| compound | space group | theory | result |
|---|---|---|---|
| lanthanum lutetium oxide | Pnma | r2SCAN | volume of the conventional unit cell 293.7 Å³; number of atoms in the cell 20; volume per atom 14.68 Å³ |
| CGd3Sn | Pm-3m | PBE | volume of the conventional unit cell 121.1 Å³; number of atoms in the cell 5 |
| Cu3PtZn | C2/c | PET-OMat-S (machine-learned potential) | volume of the conventional unit cell 262.2 Å³; number of formula units Z 4 |
| NiAs-type barium monoxide | - | r2SCAN | volume of the conventional unit cell (4 atoms) 84.60 Å³; volume per atom 21.15 Å³ |